r2SCAN run on amorphous B40Mo31W19Si10 (remark: a learned potential made the glass; this method failed its lab check) finished: κ_e + κ_ph at room temperature = 4.63 W m⁻¹ K⁻¹, κ_el(300 K) = 4.11 W m⁻¹ K⁻¹, vibrational thermal conductivity κ_vib (300 K) = 0.52 W m⁻¹ K⁻¹
r2SCAN run on amorphous Ta65N35 (remark: a learned potential made the glass; some cells are partly ordered; this method failed its lab check) finished: κ_e + κ_ph at room temperature = 3.64 W m⁻¹ K⁻¹, κ_el(300 K) = 3.13 W m⁻¹ K⁻¹, vibrational thermal conductivity κ_vib (300 K) = 0.51 W m⁻¹ K⁻¹
r2SCAN run on amorphous Mo70N30 (remark: a learned potential made the glass; some cells are partly ordered; this method failed its lab check) finished: κ_e + κ_ph at room temperature = 5.01 W m⁻¹ K⁻¹, κ_el(300 K) = 4.30 W m⁻¹ K⁻¹, vibrational thermal conductivity κ_vib (300 K) = 0.71 W m⁻¹ K⁻¹